crystal, space group, system, functional, cell volume per atom [Å³ per atom]
Ti8Mo2NiPt, I4/mmm, -1.5% biaxial strain in the (100) plane, HSE06, 15.4
NaGaBi, C2/m, -, r2SCAN, 29.3